Computed values

compound & space group & method & states at Fermi level with spin-orbit coupling [per eV per atom] \\
\hline
FeHfGe & P4/nmm, no. 129 & r²SCAN & 0.48 \\